DFT results

We ran DFT-r2SCAN on YPd(010) surface (space group Cmcm) (outermost layer Y, subsurface Pd) and found that its tensile surface stress averaged over directions is 1.2 N/m. When Sb(i) in ordered Ga0.2Al0.8Sb (space group Imm2) (defect formation energy minimized over growth conditions) is calculated with r2SCAN+rVV10 with HSE06 band edges, the formation energy with Fermi level at valence band top (charge +1) is 2.67 eV, the formation energy with Fermi level at valence band top (charge 0) is 3.28 eV and the formation energy with Fermi level at valence band top (charge -1) is 4.08 eV. When AgCo(SeO4)2 (space group C2/m) is calculated with r2SCAN+U, the formation energy is -0.8 eV per atom. We ran DFT-r2SCAN on Y2Pt4GaAl3 (space group P-4m2) and found that its width of hyperbolic range is 0.00 eV and its mean interband ε2 from 800 to 2500 nm is 44. When Ti5Co4Zn (space group P4/mmm) is calculated with DFT-r2SCAN, the bulk modulus is 151 GPa. We ran DFT-r2SCAN on AgGaSO5 (space group C2/c) (on the lattice of AgInSO5) (remark: without LO-TO splitting) and found that its highest zone-center phonon is 1059 cm⁻¹. We ran G0W0@r2SCAN, before the exciton on magnetoplumbite-type CA6 and found that its calculated band gap by G0W0, before the exciton is 7.82 eV. When pyrite-type ZnSe2 (space group Pa-3) is calculated with DFT-r2SCAN, the magnetic moment is 0.0 μB per atom. When TaRhAuZn (space group I-4m2) is calculated with OFR2, the density of states within about 0.2 eV of the Fermi level is 0.943 states/eV per atom and the mean Fermi velocity is 2.293 10⁵ m/s. We ran r2SCAN+rVV10 on C11H11N3O7 (space group P-1) and found that its volume is 9 Å³ per atom. When largely disordered Al3Zr on amorphous HfO2 is calculated with DFT-r2SCAN (remark: a learned potential made the glass), the work function of the parted electrode is 3.911 eV and the unrelaxed work of separation is 2.200 J/m². We ran r2SCAN with HSE06 band edges on Co(i) in wurtzite aluminium nitride (space group P63mc) (defect formation energy minimized over growth conditions) (remark: further charges may be stable) and found that its formation energy with Fermi level in mid gap is 5.07 eV. We ran r2SCAN+rVV10 on Cs2HoLuS4 (space group P-3m1) and found that its electron effective mass is 0.48 electron masses. When C20H14N2O8 (space group P-1) is calculated with r2SCAN+rVV10, the electron mass (at 2° from a) is 5.0 m_e and the electron mass (at 8° from c) is 16 m_e. We ran r2SCAN+U on TlCoGaF6 (space group C2) and found that its energy above hull is 27 meV/atom, its density is 5.08 g/cm³ and its formation energy with spin-orbit coupling is -2.504 eV/atom. When YRhTe (space group F-43m) (ε_biax = -2.4% in the (111) plane, all other strains zero) is calculated with DFT (LDA), the calculated smallest direct gap is 0.731 eV. When Ba2Cu2RhO6 (space group R-3m) is calculated with DFT-r2SCAN, the nearest neighbours (Cu–O) is 1.82 Å, the nearest neighbours (Rh–O) is 2.00 Å and the nearest neighbours (Ba–O) is 2.74 Å. When CoAlCrBSe6 (space group C2/m) is calculated with r2SCAN+rVV10, the density is 5.39 g/cm³, the energy above competing phases is 100 meV/atom, the cohesive energy is 4.02 eV/atom and the states at Fermi level is 0.41 per eV per atom. When alpha-Hg3S2Cl2(100) surface (space group I213) (outermost layer Hg, subsurface 2 S, from the bulk band edges) is calculated with DFT-HSE06, the surface ionization energy is 6.8 eV. We ran r2SCAN+D3(BJ) on Sc2In2AlN5 (space group R3m) and found that its lowest optical phonon at the zone centre (negative if imaginary) is 88.17 cm⁻¹, its mean electronic relative permittivity is 7.583, its long-wavelength refractive index (mean over directions) is 2.754 and its birefringence (extraordinary less ordinary index) is -0.029. We ran DFT-r2SCAN on CaHfO3 (space group R-3) and found that its shear modulus is 65.4 GPa, its Young's modulus is 170 GPa, its Poisson ratio is 0.30, its density is 6.56 g/cm³, its hydrostatic bulk modulus is 137 GPa and its universal anisotropy index is 0.42. We ran DFT-r2SCAN on Hf3VIr12 (space group P4/mmm) (remark: metallic, and in good metals electrons carry most of the heat) and found that its bulk over shear modulus is 1.72, its longitudinal sound speed is 5.24 km/s, its transverse sound speed is 3.00 km/s, its mean sound speed is 3.33 km/s, its Debye temperature is 403 K and its minimum lattice thermal conductivity is 1.0 W/(m K). We ran DFT-r2SCAN on Sc2MnAl (space group P4/mmm) and found that its mean interband ε2 from 800 to 2500 nm is 28. We ran DFT-r2SCAN on Zn2SnSiN4 (space group Pmn21) (remark: signs depend on the cell's orientation) and found that its piezoelectric strain coefficient (d15) is -4.5 pC/N, its piezoelectric strain coefficient (d24) is -5.2 pC/N, its piezoelectric strain coefficient (d31) is -1.8 pC/N, its piezoelectric strain coefficient (d32) is -2.0 pC/N and its piezoelectric strain coefficient (d33) is 3.5 pC/N. When Ac2AgSbO6 (space group C2/m) is calculated with r2SCAN shifted to the HSE06 gap, the refractive index at 589 nm (along b) is 2.06, the refractive index at 589 nm (at 10° from a) is 2.06 and the refractive index at 589 nm (at 22° from c) is 2.10. We ran r2SCAN + SOC on electrons in Na2PtS2 (space group Cmc21) and found that its Seebeck coefficient at 900 K (doping 1e+18 per cm³) is -732 μV/K, its Seebeck coefficient at 900 K (doping 1e+19 per cm³) is -541 μV/K, its Seebeck coefficient at 900 K (doping 1e+20 per cm³) is -344 μV/K and its Seebeck coefficient at 900 K (doping 1e+21 per cm³) is -163 μV/K. When monolayer WSeTe stacked on monolayer MoxW1−xSe2 (x = 0.5) is calculated with r2SCAN+rVV10, the binding energy is 17.75 meV/Å², the spacing is 3.755 Å and the interface dipole is -0.094 eV. We ran DFT-r2SCAN on Ca3Pt3Al8 (space group C2/m) and found that its shear modulus is 46.0 GPa, its Young's modulus is 119 GPa, its Poisson ratio is 0.29, its density is 5.88 g/cm³, its hydrostatic bulk modulus is 92.9 GPa and its universal anisotropy index is 0.71. We ran r2SCAN+rVV10 on amorphous La2O3-Al2O3-HfO2-SiO2 (26 mol% HfO2, 21.4 mol% Al2O3 and 21.4 mol% SiO2, balance La2O3) (remark: a learned potential made the glass; this method failed its lab check; its conductivities tend to be low) and found that its Allen-Feldman thermal conductivity (600 K) is 0.837 W/(m K). We ran r2SCAN+rVV10 on Ba2SbAt (space group R-3m) and found that its mean Bader charge (Ba) is 1.34 e, its mean Bader charge (Sb) is -1.86 e and its mean Bader charge (At) is -0.82 e. When Yb2ZnS4 (space group Pnma) is calculated with DFT-HSE06, the sizes of the largest moments within atomic spheres (Yb) is 0.97 μB. When CsCuCrTe2Se (space group P21/m) is calculated with r2SCAN+rVV10, the states at the Fermi level per eV per atom of its element (Cu 3d) is 0.25, the states at the Fermi level per eV per atom of its element (Cr 3d) is 0.21, the states at the Fermi level per eV per atom of its element (Te 5s) is 0.007, the states at the Fermi level per eV per atom of its element (Te 5p) is 0.38 and the states at the Fermi level per eV per atom of its element (Se 4p) is 0.26.